DFT results

According to MS2, In2CS in I-42d has a hole mass (harmonic mean over directions) of 0.190 m_e.